DFT results

## Mg6RhAg (I4/mmm)
r2SCAN results
B$_{0}$: 56 GPa

## Ge$_{0.625}$Cd$_{0.375}$Se (Pnma), disordered solid solution
r²SCAN+rVV10 results
remark: The cell didn't keep the structure that is given, since its atoms moved up to 3.0 Å from their sites and it was strained by 4%, so its values are those of a distorted form
mixing energy: 64.5 meV per atom
regular-solution coefficient of the mixing energy: 0.550 eV per shared site
density: 5.50 g/cm³
(V − V$_{Vegard}$)/V$_{Vegard}$: -1.8 %

## P63/mmc Mg(0001) on P-3m1 Li2CeN2(0001)
r²SCAN+rVV10 results
remark: this method failed a lab check: work of separation
work of interfacial separation: 0.563 J/m2

## tetragonal Sr$_{2}$Co$_{4}$GaSi$_{3}$ (P4mm)
r2SCAN results
V/N: 16.9 Å³/atom

## Sr3AlAs3 (Cmce), As on Al's site
DD-RSH-CAM results
(+1/+2) level relative to the valence band maximum: 0.59 eV
(+1/+2) level's depth below the conduction band minimum: 1.15 eV
(0/+1) level relative to the valence band maximum: 0.83 eV
(0/+1) level's depth below the conduction band minimum: 0.91 eV
(−1/0) level relative to the valence band maximum: 1.37 eV
(−1/0) level's depth below the conduction band minimum: 0.37 eV

## tetragonal Cu$_{3}$PSe$_{4}$ (copper selenophosphate) (I$\bar{4}$2m)
HSE06+SOC results
electrical conductivity per relaxation time σ/τ of the undoped material at 600 K: 0.0011 ×10¹⁸ per Ω m s
electrical conductivity per relaxation time σ/τ of the undoped material at 900 K: 0.039 ×10¹⁸ per Ω m s

## orthorhombic Fe$_{3}$PtMn$_{2}$ (Cmmm)
PBEsol results
remark: doubtful
B$_{0}$: 179 GPa

## tetragonal BaFeIrAs$_{2}$ (I$\bar{4}$m2)
r2SCAN results
density: 8.34 g/cm³

## rhombohedral BeS (beryllium sulphide) (R3m), beryllium interstitial, at the defect's most favorable μ limit
r²SCAN with HSE06 band edges results
remark: further charges may be stable
formation energy (charge +2, Fermi level at VBM): -1.79 eV
formation energy (charge +1, Fermi level at VBM): 1.36 eV
formation energy (charge 0, Fermi level at VBM): 4.81 eV

## TiN(001) on TaN(10−10) (tungsten carbide structure)
r²SCAN+rVV10 results
work of separation (WoS): 1.66 J/m2
work of adhesion W$_{ad}$ (at most 2γ_metal): 1.66 J/m2
contact angle θ: 94 degrees
equilibrium interface separation d$_{eq}$: 2.28 Å

## trigonal LiBaScF$_{6}$ (P$\bar{3}$1c)
r2SCAN results
r2SCAN E$_{g}$ w/o SOC: 7.92 eV

## rhombohedral Hf$_{2}$Ru$_{3}$Sb$_{2}$ (R3m), (01$\bar{1}$5) facet, terminated by Hf over Ru and Sb
r2SCAN results
workfunction: 3.63 eV

## orthorhombic BaZr$_{2}$Se$_{4}$ (Cmcm)
r²SCAN+rVV10 results
wavelength of the reflectance dip: 600 nm
reflectance at the dip: 26 %

## MoPt2-type CrNi$_{2}$, j: 0.88, double counting: fixed, bands: r2scan, kelvin: 600
r²SCAN+DMFT at 600 K with J = 0.88 eV and a fixed double counting results
relative change in resistivity for a tenfold reduction in the assumed scattering rate: 25 %
κ$_{e}$(600 K) from paramagnetic DMFT: 18.9 W/(m·K)

## stannite copper cadmium germanium selenide (I$\bar{4}$2m)
GAM results
softest optical mode frequency at q = 0 (negative if unstable): 51.28 1/cm

## monoclinic Si$_{2}$CGe (Cm), (010) facet, 10.0 Å thick layer
r2SCAN results
surface energy γ: 1.13 J/m2

## monoclinic WTeBr$_{9}$ (P2$_{1}$/m)
r²SCAN+U+rVV10 results
maximum spin moment within an atomic sphere: 0.74 μ_B

## tetragonal Sc$_{5}$Mg$_{2}$Pd$_{2}$Ga (P4/mbm)
r2SCAN results
principal component of the electric field gradient at the magnesium site: -0.32 ×10²¹ V/m²
EFG asymmetry parameter η at the Mg site: 0.87
magnitude of the Mg quadrupole coupling constant: 1.56 MHz
highest nuclear quadrupole resonance frequency of magnesium: 0.421 MHz
principal component of the electric field gradient at the palladium site: 8.85 ×10²¹ V/m²
EFG asymmetry parameter η at the Pd site: 0.10

## rhombohedral SiAsTe$_{3}$ (R$\bar{3}$)
r²SCAN+rVV10 results
298 K rms displacement ⟨u_c²⟩^(1/2) of silicon atoms: 0.163 Å
root mean square atomic displacement (Si, ⊥ c, 298 K): 0.112 Å
298 K rms displacement ⟨u_c²⟩^(1/2) of arsenic atoms: 0.185 Å
root mean square atomic displacement (As, ⊥ c, 298 K): 0.137 Å
298 K rms displacement ⟨u_c²⟩^(1/2) of tellurium atoms: 0.160 Å
root mean square atomic displacement (Te, ⊥ c, 298 K): 0.118 Å

## rhombohedral LaLuAsBi (R3m)
AM05 results
electronic density of states near the Fermi level (within about 0.2 eV): 0.179 states/eV per atom
average Fermi velocity: 5.612 10⁵ m/s

## monoclinic RuS$_{3}$O$_{9}$ (Cc)
HSE06 results
calculated minimum direct band gap: 2.85 eV
calculated band-gap energy (incl. SOC): 2.75 eV

## HfPd2Bi (P4/mmm)
r2SCAN results
calculated band gap E$_{g}$: 0.00 eV

## tetragonal CoMnGaO$_{4}$ (P4$_{1}$22)
r²SCAN+U results
nearest-neighbour Mn–O distance: 1.94 Å
nearest-neighbour Ga–O distance: 1.95 Å
nearest-neighbour Co–O distance: 1.97 Å

## alpha-terbium sesquisulfide, phosphorus dopant on a sulfur site, Wyckoff 4c, x = 0.12, y = 0.25, z = 0.94
r²SCAN with HSE06 band edges results
zero-phonon line for hole capture in charge state -1: 0.96 eV
relaxation energy E$_{rel}$ (hole capture, initial charge -1): 0.35 eV
avg. phonon energy (h⁺ capture at q = -1): 26 meV
lower bound on the electron–phonon coupling strength (Huang–Rhys S) for hole capture at defect charge -1: 13.7
classical barrier ΔE$_{b}$ for non-radiative hole capture in the -1 charge state: 0.27 eV
luminescence band maximum for radiative capture of a hole by the defect with charge -1: 0.61 eV